Calculated properties

* cubic spinel zinc indate: the Wannier-Mott model (on r2SCAN's masses and permittivity) (remark: by the Wannier-Mott model) calculated electron–hole binding energy counted in the optical gap E_opt 0.15 eV